1. In2RbCsCl8 in I-4: r2SCAN+rVV10 formation energy -1.8 eV/atom